First-principles data

Crystal, Symmetry, Method, Remark, Net magnetic moment [μB per formula unit]
Li10Mg4O9, P42/nmc, r2SCAN, -, 0.00
AgAlTe2, Pmc21, PBE, -, 0.00
Cu2SeSO8, Amm2, PBE, another spin order may be lower, 2.00
BrClTe₂, C2/m, r2SCAN+rVV10, -, 0.00
AgCaF₅Sr, P2₁2₁2₁, r2SCAN, -, 0.00
CaMnSe2, I41/amd, HSE06, -, 0.00
O₇Pt₂Sc₂, Imma, r2SCAN, -, 0.00
thorium oxytelluride (ThOTe), P4/nmm, r2SCAN+rVV10, -, 0.00
CaO₄RuSr, I4mm, HSE06, -, 2.00
Cd₃Cr₄F₆O₆, I4̄3m, PBE+U, another spin order may be lower, 12.01
CoCu₃, P6₃/mmc, r2SCAN, another spin order may be lower, 1.70
Cu₂F₇InMn, Imma, PBE+U, -, 0.00
LiRh₂Si₂, P4/mbm, PBE, -, 0.00
Ag₂F₄Pd, P2₁/c, r2SCAN, -, 0.00
KZnAlAs2, P3m1, r2SCAN+rVV10, -, 0.00
barium platinate (BaPtO₃), Pm3̄m, r2SCAN, -, 0.00
Ag₃Al₄Co₄CuNi₄, Immm, PBEsol, another spin order may be lower, 3.48
Al₆CoNi, R3m, PBEsol, another spin order may be lower, 1.42
Mg13Cr3S16, Im-3, r2SCAN, -, 12.00
TiBr3, P-1, PBE, -, 1.0
CKO, I4/mmm, r2SCAN, -, 0.00
Cu₃O₁₉Pa₇, C2, r2SCAN+U, -, 0.00
scheelite-type uranium(IV) silicate, -, LDA (VWN), another spin order may be lower, 2.00
HfTe₄, P2₁/m, r2SCAN, -, 0.00